DFT results

We ran PET-OMAD-S (machine-learned potential) on GaAlAs$_2$ in Pmc2$_1$, #26 and found that its cell volume V is 182.6 Å³ and its number of formula units Z is 2.

When La$_3$Cu$_2$Sn$_4$ in C2/m, #12 is calculated with DFT-PBEsol, the cell volume V (18 atoms) is 461.1 Å³.

We ran SevenNet-0 (machine-learned potential) on B3 magnesium selenide and found that its cell volume V (Z = 4) is 215.8 Å³.

When Mn$_2$Ni$_3$Ge in P4/nmm, #129 is calculated with DFT-r2SCAN, the cell volume V is 146.2 Å³ and the number of formula units Z is 2.

We ran r2SCAN+rVV10 on Ba2RhInN in P4/mmm and found that its cell volume V is 132.1 Å³, its number of atoms in the cell is 5 and its volume per atom is 26.41 Å³.

When Mg$_2$GaPN$_4$ in Pmn2$_1$, #31 is calculated with DFT-PBEsol, the cell volume V is 176.2 Å³, the number of atoms in the cell is 16 and the volume per atom is 11.01 Å³.

We ran r2SCAN+rVV10 on indium oxyfluoride in P6$_3$mc, #186 and found that its cell volume V (12 atoms) is 144.7 Å³.

When ZrNi$_3$Ge$_2$ in P6$_3$/mmc, #194 is calculated with DFT-r2SCAN, the cell volume V (12 atoms) is 165.2 Å³.

When Li$_4$Ni$_3$CoO$_8$ in C2/m, #12 is calculated with DFT-r2SCAN, the cell volume V (Z = 2) is 263.0 Å³.

We ran DFT-PBEsol on Mn$_3$Ni in P$\bar{4}$m2, #115 and found that its cell volume V (4 atoms) is 41.66 Å³.

When Sr$_8$InAl$_{11}$O$_{24}$Se$_2$ in P$\bar{4}$, #81 is calculated with DFT-HSE06, the cell volume V is 822.5 Å³ and the number of formula units Z is 1.

We ran DFT-HSE06 on BeTh$_2$O$_5$ in Cm, #8 and found that its cell volume V is 210.4 Å³ and its number of atoms in the cell is 16.

When SnN$_2$O$_6$ in P2$_1$, #4 is calculated with r2SCAN+rVV10, the cell volume V is 923.0 Å³, the number of atoms in the cell is 72 and the volume per atom is 12.82 Å³.

When SrMg$_2$Sb$_2$ in P$\bar{3}$m1, #164 is calculated with PET-MAD-S 1.6 (machine-learned potential), the cell volume V (Z = 1) is 151.5 Å³ and the volume per atom is 30.29 Å³.

When La$_6$Co$_2$N in C2/m, #12 is calculated with PET-OMAD-S (machine-learned potential), the cell volume V (Z = 2) is 456.9 Å³.

We ran OFR2 on Ti$_2$NbVSi$_4$ in Pmmm, #47 and found that its cell volume V is 113.8 Å³ and its number of formula units Z is 1.

When Sc$_5$CuSe$_6$S$_2$ in R3m, #160 is calculated with DFT-HSE06, the cell volume V (hexagonal axes, 42 atoms) is 990.3 Å³.

We ran DFT-HSE06 on CaBi$_2$O$_4$ in C2/m, #12 and found that its cell volume V is 245.2 Å³ and its number of atoms in the cell is 14.

When C5A3 (pentacalcium trialuminate) is calculated with DFT-r2SCAN, the cell volume V (Z = 4) is 1272 Å³ and the volume per atom is 12.72 Å³.

We ran DFT-r2SCAN on AgCuZnGeTe4 in I-4 and found that its cell volume V is 460.8 Å³ and its number of formula units Z is 2.

We ran DFT-r2SCAN on AgOsO$_3$ in R$\bar{3}$c, #167 and found that its cell volume V (hexagonal axes, 30 atoms) is 338.7 Å³ and its volume per atom is 11.29 Å³.

We ran DFT-HSE06 on Ba$_2$MgBi$_2$ in Cmc2$_1$, #36 and found that its cell volume V (20 atoms) is 807.6 Å³.

We ran PET-OMAD-S (machine-learned potential) on Ti$_3$Pd in Pm$\bar{3}$n, #223 and found that its cell volume V is 124.6 Å³, its number of formula units Z is 2 and its volume per atom is 15.57 Å³.

We ran MACE-MPA-0+D3(BJ) (machine-learned potential) on rubidium hexachlorozirconate in I4/m, #87 and found that its cell volume V is 535.8 Å³, its number of formula units Z is 2 and its volume per atom is 29.77 Å³.